Calculated properties

Na<sub>3</sub>MnTi<sub>2</sub>Te<sub>6</sub> [C2/m]
functional: r2SCAN+rVV10 shifted to the HSE06 gap
long-wavelength index of refraction: 3.58
high-frequency dielectric constant: 12.8
real part of the complex refractive index at 589 nm: 3.09
birefringence in the long-wavelength limit: 0.975
refractive-index anisotropy at 589 nm: 0.120
lowest photon energy with direct absorption coefficient α<sub>dir</sub> ≥ 1 μm⁻¹: 0.69 eV

SnSeTe [Pnma]
functional: GGA-PBEsol
average volume per atom: 31.3 Å³/atom

MgPdO<sub>3</sub> [R-3]
functional: DD-r2SCANH
calculated minimum vertical band gap: 3.312 eV

MoSe<sub>2</sub>/phosphorene heterobilayer
functional: HSE06 with r2SCAN's spin-orbit shift
calculated band gap E<sub>g</sub> of phosphorene: 1.554 eV
calculated band gap E<sub>g</sub> of MoSe<sub>2</sub>: 1.795 eV

Au2HfAl [Fm-3m]
functional: rev-vdW-DF2
E<sub>form</sub>: -0.53 eV/atom

Mg<sub>2</sub>In<sub>2</sub>SeS<sub>4</sub> [P-3m1]
functional: TASK
calculated E<sub>g</sub>,dir^TASK − E<sub>g</sub>,fund^TASK: 0.00 eV

LaPd<sub>4</sub>Zn [Cmmm], (100) biaxial strain, ε = -4.5%
functional: PET-OMat-S (machine-learned potential)
frequency of the lowest Γ-point optical mode (negative values denote imaginary frequencies): 52.16 cm-1

MoIrB [Pnma], (2 1 0) surface plane
functional: r2SCAN meta-GGA
workfunction: 4.95 eV

Mg2B2O5 [P-1], (01-1) surface, ending in O over Mg, from the bulk band edges
functional: r2SCAN meta-GGA
surface electron affinity χ: 0.99 eV

HfSn3S7Te [P3m1]
functional: r2SCAN+D3(BJ)
D(E) averaged from about 0.4 eV below to about 0.4 eV above E<sub>F</sub>: 0.125 states/eV per atom

ordered Mg<sub>0.8</sub>Cd<sub>0.2</sub>Te [P3m1]
functional: r2SCAN with independent particles and G0W0's gap, at 589 nm
birefringence at 589 nm (if below the direct band gap): 0.011
refractive index n at 589 nm (below the direct band gap): 2.37

VO<sub>2</sub> [I4/m]
functional: r2SCAN+U
C16: 5.1 GPa

ReH<sub>7</sub>C<sub>2</sub>O<sub>5</sub> [P-1]
functional: r2SCAN+rVV10
rate of change of the band gap with pressure: -21.3 meV/GPa
calculated band-gap deformation potential dE_g/d ln V: 0.41 eV
calculated a<sub>V</sub> (lowest direct gap): 0.00 eV
bulk modulus of elasticity: 19.2 GPa

MgZn<sub>2</sub>N<sub>2</sub> [P-3m1], V<sub>Mg</sub>, in equilibrium with the competing phases the host would decompose into
functional: r2SCAN with HSE06 band edges
remark: further charges may be stable
ΔH<sub>f</sub> (E<sub>F</sub> = E<sub>VBM</sub> + E<sub>g</sub>/2): 0.99 eV

γ-TiCu [P4/nmm], (101) surface, ending in Cu over Cu
functional: r2SCAN meta-GGA
workfunction: 4.24 eV

B2 NiMn, +3% uniaxial strain parallel to [111]
functional: r2SCAN meta-GGA
remark: without LO-TO splitting
highest Γ-point phonon frequency: 263 cm-1